vdW-DF3-opt2 gives Ca2IClF2 [No. 99] a cell volume of 121.4 Å³ and a number of atoms in the cell of 6.

r2SCAN gives La3Ru2Sn3 [No. 12] a volume of the unit cell of 417.1 Å³ and a number of formula units Z of 2.

SevenNet-0 (machine-learned potential) gives Ti3HfO [No. 221] a volume of the conventional unit cell of 76.65 Å³ and a number of atoms in the cell of 5.

HSE06 gives Li2AgF6 [P42/mnm] a cell volume V of 207.2 Å³ and a number of atoms in the cell of 18.

revTPSS gives D03 Fe3Ga [Fm-3m] a unit cell volume of 182.7 Å³, a number of formula units Z of 4 and a volume per atom of 11.42 Å³.

r2SCANh predicts that rock-salt LiBr has a unit cell volume (8 atoms) of 164.6 Å³.

r2SCAN+rVV10 gives NaCuSiS3 [P21] a volume of the conventional unit cell of 240.8 Å³ and a number of atoms in the cell of 12.

r2SCAN gives CaRuPb2O6 [No. 14] a volume of the unit cell (20 atoms) of 274.3 Å³ and a volume per atom of 13.72 Å³.

r2SCAN gives Ag2Ga2SeSTe2 [No. 1] a unit cell volume of 213.6 Å³ and a number of formula units Z of 1.

PBEsol predicts that hexagonal La2O3 [No. 164] has a cell volume of 79.52 Å³, a number of atoms in the cell of 5 and a volume per atom of 15.90 Å³.

PBE gives NiSi [No. 59] a unit cell volume (Z = 2) of 46.79 Å³ and a volume per atom of 11.70 Å³.

B3LYP gives CuZn2AlS4 [No. 121] a volume of the unit cell of 321.3 Å³ and a number of formula units Z of 2.

SevenNet-0 (machine-learned potential) predicts that RuCoPtCu [No. 99] has a conventional cell volume of 51.48 Å³ and a number of atoms in the cell of 4.

PET-MAD-S 1.6 (machine-learned potential) gives BaBiN3 [No. 221] a unit cell volume of 82.86 Å³ and a number of formula units Z of 1.

PET-OMat-S (machine-learned potential) gives AgCu2AsTe4 [No. 121] a unit cell volume (Z = 2) of 460.1 Å³ and a volume per atom of 28.75 Å³.

r2SCAN+rVV10 predicts that CsCuMoSe4 [No. 82] has a unit cell volume (Z = 2) of 398.2 Å³ and a volume per atom of 28.44 Å³.

r2SCAN predicts that ThPt2 [No. 227] has a volume of the conventional unit cell of 474.6 Å³ and a number of atoms in the cell of 24.

r2SCAN predicts that GeAs [No. 36] has a unit cell volume of 1260 Å³ and a number of formula units Z of 24.

LDA predicts that ZnAlSbSe [R3m] has a volume of the conventional unit cell (hexagonal axes) of 301.7 Å³ and a number of formula units Z of 3.

PBE gives BaSrF4 [R-3m] a unit cell volume (hexagonal axes) of 335.8 Å³ and a number of atoms in the cell of 18.

r2SCAN gives Si2Ni [No. 225] a unit cell volume (Z = 4) of 157.3 Å³.

PBE gives Pr2Co2Pt6As [No. 38] a unit cell volume of 395.1 Å³ and a number of atoms in the cell of 22.

r2SCAN+rVV10 gives K35F39 [No. 10] a cell volume of 1439 Å³, a number of atoms in the cell of 74 and a volume per atom of 19.45 Å³.

r2SCAN gives InVMoF6 [Ima2] a cell volume V of 633.2 Å³ and a number of formula units Z of 4.